First-principles data

PET-OMAD-S (machine-learned potential) run on NbW [Pmm2, #25] finished: unit cell volume (Z = 4) = 134.8 Å³, volume per atom = 16.85 Å³